DFT results

Task: estimate the r2SCAN result for NiMnCaP2 (#119).
Answer: abs. cross section per particle volume (small sphere in water, 400–700 nm) 16 μm²/μm³ and abs. cross section per particle volume (small sphere in water, 700–1350 nm) 7.3 μm²/μm³

Q: What does r2SCAN give for Sc3ZrO (P4/mmm)?
A: The abs. cross section per particle volume (small sphere in water, 400–700 nm) is 20 μm²/μm³ and the abs. cross section per particle volume (small sphere in water, 700–1350 nm) is 6.4 μm²/μm³.